DFT results

Experimentally, FeSe2 (ferroselite, Pnnm) has a standard entropy of 20.76 cal/(mol K) (298 K). Within r2SCAN, cubic FeSe$_2$ is found to have a vibrational entropy (50 K) of 3.0 J/(mol K), a vibrational entropy (100 K) of 17.7 J/(mol K), a vibrational entropy (200 K) of 51.9 J/(mol K), a vibrational entropy (298 K) of 77.7 J/(mol K), a vibrational entropy (600 K) of 127.5 J/(mol K) and a vibrational entropy (1000 K) of 165.0 J/(mol K).

Within r²SCAN+U, CaV4O9 (space group P4/n) is found to have an isochoric heat capacity (50 K) of 28 J/(mol K), an isochoric heat capacity (100 K) of 97 J/(mol K), an isochoric heat capacity (200 K) of 197 J/(mol K), an isochoric heat capacity (298 K) of 253 J/(mol K), an isochoric heat capacity (600 K) of 316 J/(mol K) and an isochoric heat capacity (1000 K) of 336 J/(mol K).

Within PBEsol+DMFT, a (1 0 0)-oriented tetragonal Fe4 Si2 Y1 surface (space group P4$_2$/mnm) (7.0 Å film) is found to have an electronic heat capacity coefficient γ of 105.77 mJ/(mol K²).

Within r2SCAN, tetragonal Pt2 Rh1 Zn5 (space group I4/mmm) is found to have an energy above hull of 34 meV/atom, a cohesive energy of 3.50 eV/atom, a states at Fermi level of 0.24 per eV per atom, an unenhanced Sommerfeld coefficient of 4.56 mJ/(mol K²), a density of 12.23 g/cm³ and a formation energy with spin-orbit coupling of -0.467 eV/atom.

orthorhombic Ga4 Pd1 Ru1 Y2 (space group Amm2) was studied in r2SCAN, where its energy above hull equals 37 meV/atom, its cohesive energy equals 4.47 eV/atom, its states at Fermi level equals 0.68 per eV per atom, its unenhanced Sommerfeld coefficient equals 12.72 mJ/(mol K²) and its density equals 7.55 g/cm³.

Within r²SCAN+U, tetragonal Mn2 O6 Sr3 (space group I4/mmm) is found to have a vibrational entropy (50 K) of 12 J/(mol K), a vibrational entropy (100 K) of 58 J/(mol K), a vibrational entropy (200 K) of 161 J/(mol K), a vibrational entropy (298 K) of 244 J/(mol K), a vibrational entropy (600 K) of 416 J/(mol K) and a vibrational entropy (1000 K) of 552 J/(mol K).

Within r2SCAN, monoclinic C1 P1 Sc4 Se2 (space group P2/m) is found to have an energy above hull of 34 meV/atom, a cohesive energy of 5.61 eV/atom, a states at Fermi level of 0.27 per eV per atom, an unenhanced Sommerfeld coefficient of 5.04 mJ/(mol K²) and a density of 4.39 g/cm³.

orthorhombic Mn1 P1 Zr1 (space group Pnma) was studied in r2SCAN, where its vibrational entropy (50 K) equals 2.4 J/(mol K), its vibrational entropy (100 K) equals 15.9 J/(mol K), its vibrational entropy (200 K) equals 48.0 J/(mol K), its vibrational entropy (298 K) equals 72.9 J/(mol K), its vibrational entropy (600 K) equals 121.8 J/(mol K) and its vibrational entropy (1000 K) equals 159.3 J/(mol K).

Within PET-OMAD-S (machine-learned potential), In2Ga2P3Bi (space group Cmm2) is found to have a lowest optical phonon at the zone centre (negative if imaginary) of 41.93 cm⁻¹, a mean linear thermal expansion coefficient at 300 K of 5.018 10⁻⁶/K, a mean Grüneisen parameter at 300 K of 0.583, a heat capacity at constant pressure at 300 K of 184.80 J/(mol K) and an entropy at 298.15 K of 281.68 J/(mol K).

monoclinic As1 Ba6 Cl3 Se2 (space group C2/m) was studied in r²SCAN+rVV10, where its energy above hull equals 4 meV/atom, its cohesive energy equals 4.38 eV/atom, its states at Fermi level equals 0.32 per eV per atom, its unenhanced Sommerfeld coefficient equals 9.1 mJ/(mol K²) and its density equals 4.72 g/cm³.

Within r2SCAN, monoclinic B3 Ga2 Li2 O9 Rb1 (space group P2/c) is found to have a vibrational entropy (50 K) of 29 J/(mol K), a vibrational entropy (100 K) of 85 J/(mol K), a vibrational entropy (200 K) of 196 J/(mol K), a vibrational entropy (298 K) of 291 J/(mol K), a vibrational entropy (600 K) of 513 J/(mol K) and a vibrational entropy (1000 K) of 707 J/(mol K).

Within PBEsol+DMFT, rhombohedral Mo3 Sb2 Ta3 (space group R32) (on the lattice of V3Mo3Sb2) is found to have an electronic heat capacity coefficient γ of 9.376 mJ/(mol K²).